{"formula": "ZrIrSn", "sg": "P-62c", "xc": "DFT-r2SCAN", "ΔH_f [eV/atom]": -0.84}
{"formula": "Mg3FeInN4", "sg": "P-42m", "xc": "DFT-r2SCAN", "ΔH_f [eV/atom]": -0.30}
{"formula": "chalcopyrite copper indium telluride", "xc": "DFT-PBE", "ΔH_f [eV/atom]": -0.27, "observed": "formation enthalpy = -107.1 kJ/mol"}
{"formula": "ScRh2Ge", "sg": "I4/mmm", "xc": "DFT-r2SCAN", "ΔH_f [eV/atom]": -0.91}
{"formula": "Ba2SrMoO6", "sg": "P21/c", "xc": "r²SCANh", "ΔH_f [eV/atom]": -2.85}
{"formula": "Ta12NbO33", "sg": "C2", "xc": "DFT-r2SCAN", "ΔH_f [eV/atom]": -3.02}
{"formula": "Rb3OCl", "sg": "Pnma", "xc": "r²SCAN+rVV10", "ΔH_f [eV/atom]": -1.60}
{"formula": "BaCuTeO6", "sg": "P312", "xc": "DFT-r2SCAN", "ΔH_f [eV/atom]": -1.41}
{"formula": "RbKNb2O6", "sg": "Amm2", "case": "2 + 2 superlattice", "xc": "SevenNet-l3i5 (machine-learned potential)", "ΔH_f [eV/atom]": -2.41}
{"formula": "thiospinel CuV2S4", "xc": "rev-vdW-DF2", "ΔH_f [eV/atom]": -0.85}
{"formula": "PtAgBr6", "sg": "C2/m", "xc": "r²SCAN+D3(BJ)", "ΔH_f [eV/atom]": -0.49}
{"formula": "LaTa2Ir2", "sg": "I4/mmm", "xc": "DFT-r2SCAN", "ΔH_f [eV/atom]": -0.69}
{"formula": "Ac2CuAlO6", "sg": "P4/mmm", "xc": "DFT-r2SCAN", "ΔH_f [eV/atom]": -2.92}
{"formula": "wurtz-stannite AgCd2GaS4", "xc": "DFT-HSE06", "ΔH_f [eV/atom]": -0.70}
{"formula": "V6O11F", "sg": "P1", "xc": "r²SCAN+U", "ΔH_f [eV/atom]": -2.53}
{"formula": "MgRh2Sn2", "sg": "P-3m1", "xc": "DFT-HSE06", "ΔH_f [eV/atom]": -0.68}
{"formula": "LuAg5", "sg": "C2/m", "xc": "DFT-r2SCAN", "ΔH_f [eV/atom]": -0.11}
{"formula": "Sm3Rh4Ge13", "sg": "Pm-3n", "xc": "DFT-r2SCAN", "ΔH_f [eV/atom]": -0.53}
{"formula": "MgBeSe2", "sg": "I-42d", "xc": "DFT-r2SCAN", "ΔH_f [eV/atom]": -1.16}
{"formula": "AmSe2At2", "sg": "P-1", "xc": "r²SCAN+rVV10", "ΔH_f [eV/atom]": -0.85}
{"formula": "chalcopyrite zinc germanium arsenide", "xc": "r²SCAN+D3", "ΔH_f [eV/atom]": -0.22, "observed": "formation enthalpy = -73.2 kJ/mol"}
{"formula": "LuRh2 Laves phase", "xc": "DFT (LDA)", "ΔH_f [eV/atom]": -0.75}
{"formula": "Cd2SeS", "sg": "P3m1", "xc": "r²SCAN+rVV10", "ΔH_f [eV/atom]": -0.75}
{"formula": "Ba2SrGe2", "sg": "Pm", "case": "no spin", "xc": "DFT-r2SCAN", "ΔH_f [eV/atom]": -0.64}